| Crystal | Space group | System | Method | Lowest optical phonon at the zone centre (negative if imaginary) [cm⁻¹] | Electron-phonon coupling constant λ | Electrons' mean free path at 300 K [nm] |
|---|---|---|---|---|---|---|
| MoP | P-6m2 | +3% shear strain between [0001] and [11-20] | PBEsol | 384.1 | 0.271 | 11.04 |